Computed values

GFN1-xTB (tight binding) run on In3Al2P5 in Imm2 finished: volume of the unit cell = 485.0 Å³, number of formula units Z = 2
HSE06 run on Mg2ZrAu4Ge in P4/mmm finished: volume of the unit cell = 147.5 Å³, number of atoms in the cell = 8
PBEsol run on Ta3Nb3CN2 in P3 finished: volume of the unit cell = 119.6 Å³, number of atoms in the cell = 9
r²SCAN run on BaMg2AsBi in P3m1 finished: volume of the unit cell = 152.3 Å³, number of formula units Z = 1
r2SCAN+rVV10 run on CaIn2Te3 in Immm finished: volume of the unit cell = 370.2 Å³, number of atoms in the cell = 12, volume per atom = 30.85 Å³
r2SCAN+rVV10 run on HfPt4S10 in C2/m finished: volume of the unit cell (Z = 2) = 600.1 Å³, volume per atom = 20.00 Å³
r²SCAN run on YCuS2 in P3m1 finished: volume of the unit cell (4 atoms) = 81.00 Å³
PBEsol run on PdSeS in Pca2_1 finished: volume of the unit cell = 238.8 Å³, number of atoms in the cell = 12
r²SCAN run on ZrTiGe in I4/mmm finished: volume of the unit cell = 217.1 Å³, number of formula units Z = 4
PBEsol run on IrRu3Se8 in R-3 finished: volume of the unit cell (hexagonal axes, Z = 3) = 624.9 Å³, volume per atom = 17.36 Å³
LDA run on MgZr3Ir2NiGa2 in Amm2 finished: volume of the unit cell = 295.6 Å³, number of formula units Z = 2, volume per atom = 16.42 Å³
GFN1-xTB (tight binding) run on Bi3SbSeTe5 in R3m finished: volume of the unit cell (hexagonal axes, Z = 3) = 884.0 Å³, volume per atom = 29.47 Å³